{"compound": "Rb2NiO2", "space_group": "I4/mmm", "method": "PBE", "cell volume V (Z = 2) [Å³]": 237.4}